Calculated properties

formula & symmetry & theory & result \\
\hline
Sr2SnO4 (distrontium stannate) & P4_2/ncm & GGA-PBEsol & cell volume V (28 atoms) 416.0 Å³; volume per atom 14.86 Å³ \\
Fe5PtPd4 & P4/mmm & EAM (force field) & cell volume V 132.4 Å³; number of formula units Z 1; volume per atom 13.24 Å³ \\